Simulation summary

When 3R-ZrCl2 (space group R3m) is calculated with r2SCAN+rVV10 shifted to the HSE06 gap, the calculated absorption threshold measured from the band-gap energy is 0.65 eV and the threshold energy for direct absorption of 10 per micrometer is 2.16 eV.

We ran HSE06+BSE on Al2 Ca1 O6 Zr1 (space group No. 146) and found that its E_b (lowest direct exciton) is 0.897 eV, its lowest dipole-allowed exciton energy is 5.378 eV and its refractive index at 589 nm including excitonic effects is 2.065.

When La3InTe6 (space group P-1) is calculated with r2SCAN+rVV10, the K_0 is 42 GPa.

When Al1 La1 Zn11 (space group No. 12) is calculated with r2SCAN meta-GGA, the ρλ along the worst axis is 18.8 ×10⁻¹⁶ Ω m².

When Ga2 Hf3 Zn4 (space group No. 12) is calculated with r2SCAN meta-GGA, the mean atoms-in-molecules (AIM) charge on Hf is 1.33 e, the mean atoms-in-molecules (AIM) charge on Zn is -0.58 e and the mean atoms-in-molecules (AIM) charge on Ga is -0.84 e.

We ran r2SCAN meta-GGA on Hf3RhPd2Ga3 (space group P-6) and found that its N_5d(E_F) of Hf in states/(eV·Hf atom) is 0.32, its N_4d(E_F) of Rh in states/(eV·Rh atom) is 0.20, its N_4d(E_F) of Pd in states/(eV·Pd atom) is 0.096, its N_4s(E_F) of Ga in states/(eV·Ga atom) is 0.014 and its N_4p(E_F) of Ga in states/(eV·Ga atom) is 0.13.

When the (010) surface of Y3Co2 (space group Pnnm) (ending in Y over Co, Y, Y and Co) is calculated with r2SCAN meta-GGA, the azimuthally averaged tensile surface stress is 2.0 N/m.

When electrons as charge carriers in Li4 O5 W1 (space group No. 2) is calculated with r2SCAN + SOC, the peak τ-scaled power factor σS²/τ at 300 K is 15 ×10¹⁰ W/(m K² s), the peak τ-scaled power factor σS²/τ at 600 K is 17 ×10¹⁰ W/(m K² s) and the peak τ-scaled power factor σS²/τ at 900 K is 15 ×10¹⁰ W/(m K² s).

When the (11-20) surface plane of Cl1 H2 Y1 (space group No. 191) (15.2 Å thick film) is calculated with HSE06 hybrid DFT, the calculated VBM–CBM gap is 1.93 eV.

When As2S3 (arsenic trisulfide) (space group No. 62) is calculated with r2SCAN+rVV10, the per-atom electron population of the occupied As(4s) states is 1.9, the VBM-referenced center of mass of the occupied As 4s partial DOS is -10.07 eV, the per-atom electron population of the occupied As(4p) states is 2.6, the per-atom electron population of the occupied S(3p) states is 4.4 and the VBM-referenced center of mass of the occupied S 3p partial DOS is -2.80 eV.

When K2UOSe3 (space group Immm) is calculated with r2SCAN+rVV10, the energy above the convex hull is 89 meV/atom, the cohesive energy is 4.43 eV per atom, the D_calc is 4.87 g/cm³ and the energy of formation including the spin-orbit interaction is -1.770 eV per atom.

When C4 Nb1 Ta1 Ti2 (space group No. 99) is calculated with r2SCAN-L, the DOS within ~0.4 eV of E_F is 0.281 states/eV per atom.

We ran HSE06 + SOC on hole transport in Al2 N3 Y1 (space group No. 36) and found that its maximum S²σ/τ at 300 K for abs(S) ≥ 100 μV/K is 7.6 ×10¹⁰ W/(m K² s).

We ran DFT (PBEsol) on Hg2 Se4 Te1 Zn3 (space group No. 160) (P = 6 GPa) (remark: without LO-TO splitting) and found that its maximum zone-center phonon frequency (no LO-TO splitting) is 258 cm^-1.

When Ca2 Mn1 Nb1 O6 (space group No. 11) is calculated with r2SCAN+U, the mean Ca Bader volume is 11.4 Å³, the mean Mn Bader volume is 8.1 Å³, the mean Nb Bader volume is 8.7 Å³ and the mean O Bader volume is 13.0 Å³.

We ran r2SCAN+rVV10 on K1 Te5 Tl1 (space group No. 8) and found that its volume per atom is 35.8 Å^3/atom.

We ran PET-MAD-S 1.6 (machine-learned potential) on Bi2 In1 Pd4 Sb1 (space group No. 44) and found that its shear modulus (VRH average) is 18.13 GPa, its E_Hill is 51.05 GPa, its highest Gamma-point phonon wavenumber of the calculated cell is 186.2 cm^-1, its mixing energy relative to InPd4Sb3 and InPd4Bi3 in the Imm2 structure is 3.383 meV/atom, its VRH Poisson's ratio is 0.408 and its polycrystalline P-wave velocity is 3.341 km s⁻¹.

When Ga3 Sb1 Ti2 V10 (space group No. 47) (double counting: fixed, bands: pbesol, kelvin: 600) is calculated with PBEsol+DMFT at 600 K with a fixed double counting, paramagnetic, the PM-state E_gap (DMFT) is 0.0 eV, the ratio of the DMFT effective mass to the band mass is 1.47, the γ_DMFT per f.u. is 109.4 mJ/(mol K²), the largest long-lived local moment of the paramagnet along a single axis from dynamical mean-field theory is 0.60 μB and the largest single-axis instantaneous local moment from dynamical mean-field theory is 2.02 μB.

We ran r2SCAN meta-GGA on F4 Fr1 I1 (space group No. 140) and found that its valence-band separation E_v1 − E_v2 is 0.00 eV.

When CaGeF6 (space group R-3) is calculated with r2SCAN meta-GGA, the calculated VBM–CBM gap is 7.48 eV.

We ran r2SCAN meta-GGA on NbRh4Zn3 (space group P4/mmm) and found that its elastic constant C11 is 331 GPa, its elastic constant C12 is 117 GPa, its elastic constant C13 is 180 GPa, its elastic constant C33 is 275 GPa, its elastic constant C44 is 104 GPa and its elastic constant C66 is 71.1 GPa.

When Bi1 Ni2 S1 (space group No. 51) is calculated with r2SCAN+rVV10, the real part ε_1 of the complex permittivity for 633 nm light is 2.5 and the absorptive part ε_2 of the complex permittivity for 633 nm light is 15.

We ran r2SCAN+U on La2 Ni1 O6 Sn1 (space group No. 148) and found that its T_CW is -33 K.

When C1 Ge32 Ta32 (space group No. 146) (without spin polarization) is calculated with r2SCAN meta-GGA, the D_calc is 12.55 g/cm³, the cohesive energy is 6.22 eV per atom and the DOS(E_F) is 0.296 per eV per atom.

When a P vacancy (V_{P}) in Cd1 P1 Sb1 (space group No. 5) is calculated with DD-RSH-CAM, the (+/0) charge transition level above the VBM is 0.65 eV and the (+/0) charge transition level below the CBM is 0.00 eV.

We ran r2SCAN+rVV10 on As2 La6 S3 Sb1 (space group No. 12) and found that its mean La Bader volume is 23.1 Å³, its mean Sb Bader volume is 40.1 Å³, its mean As Bader volume is 34.8 Å³ and its mean S Bader volume is 29.9 Å³.

When Mo2CoB2 (space group Immm) is calculated with PET-OMAD-S (machine-learned potential), the min. optical phonon freq. at Γ (imag. as negative) is 209.2 cm^-1.

We ran r2SCAN meta-GGA on Cu1 N1 Pt1 Sr2 (space group No. 123) and found that its calculated band gap with SOC is 0.00 eV.

When the (110) surface plane of Ag1 Ga1 Sr2 (space group No. 123) (8.1 Å thick film) is calculated with DFT (PBEsol) (remark: doubtful), the DOS within ~0.2 eV of E_F is 0.844 states/eV per atom.

When BaHfAs2 (space group R-3m) is calculated with DFT (PBEsol), the formation energy from the elements is -1.08 eV per atom.

We ran r2SCAN meta-GGA on Mg2ZrO4 (space group Pbam) and found that its static dielectric constant κ is 17.4.

We ran r2SCAN meta-GGA on In2 Ir1 Zn1 (space group No. 194) and found that its electronic density of states N(E_F) with SO coupling is 0.22 per eV per atom.